| Crystal | Space group | Functional | Result |
|---|---|---|---|
| defect chalcopyrite zinc gallium sulfide | I-4 | GW (G₀W₀@r2SCAN) | theoretical band gap 3.99 eV |
| rhombohedral Sn₄ZnSb₅ | R3m | r2SCAN+rVV10 | unscreened plasma energy of free electrons 1.95 eV; lowest plasmon 13.62 eV; sunlight absorbed by an opaque piece 57 %; daylight through a 10 nm film 37 %; width of hyperbolic range 0.00 eV; mean interband ε2 from 800 to 2500 nm 17 |